Computed values

- Sr2ZrTiO6 [Fm-3m]: PBEsol volume of the conventional unit cell 515.0 Å³, number of atoms in the cell 40, volume per atom 12.88 Å³
- InAl2As2Sb [P3m1]: PET-OMAD-S (machine-learned potential) volume of the conventional unit cell (6 atoms) 158.3 Å³
- ZnGeAs2 (zinc germanium diarsenide) [R3m]: r2SCAN volume of the conventional unit cell (hexagonal axes, Z = 3) 273.1 Å³, volume per atom 22.76 Å³
- Ti3VB4 [Cm]: MACE-MPA-0 (machine-learned potential) volume of the conventional unit cell (Z = 2) 162.4 Å³